Computed values

With DFT (r2SCAN), we obtain for BaMo2TeO9 in P21 (remark: signs depend on the cell's orientation) a purely electronic Pockels coefficient r12 of 0.25 pm/V, a purely electronic Pockels coefficient r32 of 0.68 pm/V, a purely electronic Pockels coefficient r22 of 0.71 pm/V, a purely electronic Pockels coefficient r61 of 0.23 pm/V, a purely electronic Pockels coefficient r52 of -0.45 pm/V and a purely electronic Pockels coefficient r43 of 0.59 pm/V.

With DFT (r2SCAN), we obtain for P2SiSr in I-42d (remark: signs depend on the cell's orientation) a purely electronic Pockels coefficient r63 of -1.35 pm/V and a purely electronic Pockels coefficient r41 of -1.56 pm/V.

With DFT (r2SCAN), we obtain for AgO13P4Ta in P2_12_12_1 (remark: signs depend on the cell's orientation) a purely electronic Pockels coefficient r52 of 0.03 pm/V, a purely electronic Pockels coefficient r63 of 0.03 pm/V and a purely electronic Pockels coefficient r41 of 0.03 pm/V.